Computed values

| Compound | Space group | Theory | E_C − E_F at the n-type dopability limit [eV] |
|---|---|---|---|
| LaInGeS4 | No. 4 | r2SCAN+rVV10 with HSE06 band edges | 1.63 |
| Bi2Ti2O7 | No. 12 | r2SCAN with HSE06 band edges | 1.56 |